{"compound": "Ta3Rh5", "space_group": "Cmmm", "method": "DFT-r2SCAN", "modulus of elasticity in shear [GPa]": 96.6, "elastic modulus (E) [GPa]": 258, "lateral contraction ratio ν": 0.33, "mass per unit volume [g/cc]": 14.4, "bulk modulus (K) [GPa]": 259, "universal anisotropy factor A_U": 0.49}
{"compound": "SnSb3", "space_group": "Im-3m", "method": "r²SCAN+rVV10", "modulus of elasticity in shear [GPa]": 36, "elastic modulus (E) [GPa]": 90}
{"compound": "CaB3C3", "space_group": "R32", "method": "DFT-r2SCAN", "modulus of elasticity in shear [GPa]": 58, "elastic modulus (E) [GPa]": 152}
{"compound": "CaLa2Bi3", "space_group": "Immm", "method": "r²SCAN+rVV10", "modulus of elasticity in shear [GPa]": 15.1, "elastic modulus (E) [GPa]": 40.7, "lateral contraction ratio ν": 0.35, "mass per unit volume [g/cc]": 7.32, "bulk modulus (K) [GPa]": 45.7, "universal anisotropy factor A_U": 5.9}